Calculated properties

Formula; Symmetry; Case; Functional; Remark; Result
SrAg8Zn4; I4/mmm; -; DFT-r2SCAN; -; bulk modulus 86 GPa
cubic spinel zinc gallium oxide; -; -; DFT-r2SCAN; -; "fixed-lattice dE_CBM/dT at 300 K -0.21 meV/K; fixed-lattice zero-point renormalisation of the conduction band edge -134 meV; CB edge energy shift ΔE_c at 300 K excluding lattice expansion -163 meV"
Hf5Sn3O; P63/mcm; -; DFT-r2SCAN; -; average interband ε₂ between 800 and 2500 nm 27
NiAlW2O8; #1; -; r2SCAN+U and HSE06; signs depend on the cell's orientation; "piezoelectric modulus e21 0.18 C/m²; piezoelectric modulus e22 -0.47 C/m²; piezoelectric modulus e23 -0.31 C/m²; piezoelectric modulus e24 0.16 C/m²; piezoelectric modulus e25 -0.12 C/m²; piezoelectric modulus e26 0.14 C/m²"
cubic palladium diselenide; -; lutetium substitutional on palladium (Lu_Pd), on 1 of 8 sublattice sites; DFT (LDA); -; theoretical energy separation between the highest filled and lowest empty states 0.000 eV
trigonal Ta2C(01-11)/cubic PbS(100); -; -; r2SCAN+rVV10; -; shortest nearest-neighbor distance across the interface 2.47 Å
Ti3CrGa2C2; #156; -; DFT-r2SCAN; -; largest local spin moment inside an integration sphere 1.61 μ_B
Ti4NbCo5; #123; under 4 GPa; DFT-r2SCAN; -; spin polarization near the Fermi level 37.60 %
TaSiC2; #156; -; DFT (LDA); doubtful: it includes the strain energy of another functional's geometry; ΔH_f 0.1 eV/atom
TlInS; #11; -; r2SCAN+rVV10; -; "reflectance at 450 nm 39 %; reflectance at 550 nm 46 %; reflectance at 633 nm 46 %; reflectance at 650 nm 46 %"
ordered In0.25Ga0.75N; #156; -; r2SCAN shifted to the HSE06 gap; -; "theoretical onset–gap separation (E_onset − E_gap) 0.05 eV; direct optical absorption onset E_onset at 10 μm⁻¹ 3.29 eV; α at 589 nm (direct transitions only) 2.2 per μm; ideal solar conversion efficiency of a 0.5 micron thick PV cell without phonon-assisted absorption 23.1 %"
Na2BeGeSe4; I-4; neutral Na vacancy (site 2 of 2), 32-atom cell; TM; -; "theoretical largest energy gap near the Fermi level 2.172 eV; theoretical energy separation between the highest filled and lowest empty states 0.000 eV"
Y6MnBi2(11-20) surface; #189; -; DFT-r2SCAN; -; "energy of hydrogen adsorption with the regularized-restored SCAN (r²SCAN) functional -1.07 eV; energy of sulfur adsorption with the regularized-restored SCAN (r²SCAN) functional -4.05 eV; r2SCAN adsorption energy of H relative to that of S 2.97 eV"
BiGaCrO5; #15; -; r2SCAN+U; has imaginary modes; most imaginary phonon frequency -214 1/cm
Y2AsS; #166; -; DFT-r2SCAN; -; "EFG V_zz (Y) 0.53 ×10²¹ V/m²; Y-site field-gradient asymmetry parameter 0.00; EFG V_zz (As) 1.62 ×10²¹ V/m²; As-site field-gradient asymmetry parameter 0.00; As NQCC (absolute value) 12.2 MHz; frequency of the uppermost As NQR line 6.09 MHz"
MnFeGa; #107; -; PET-OMat-S (machine-learned potential); -; lowest zone-center optical phonon frequency (negative if imaginary) 162.8 1/cm